{"formula": "MgCuAu6", "sg": "No. 123", "xc": "r²SCAN", "free-carrier plasma frequency [eV]": 7.40, "root-mean-square Fermi velocity [×10⁵ m/s]": 11.0, "product of resistivity and mean free path [×10⁻¹⁶ Ω m²]": 10.2, "ω_p,min [eV]": 7.40, "maximum plasma energy ħω_p [eV]": 7.42, "ρ × λ (best axis) [×10⁻¹⁶ Ω m²]": 10.2}
{"formula": "Ir5In6", "sg": "No. 71", "xc": "r²SCAN", "DOS at the Fermi level [per eV per atom]": 0.33}
{"formula": "Ti2AgC", "sg": "No. 194", "xc": "r²SCAN", "slope of ln(magnetic moment) vs. ln(volume)": 3.20, "K [GPa]": 131}
{"formula": "NiCuBi2", "sg": "P-3m1", "xc": "HSE06", "atomic volume [Å³ per atom]": 20}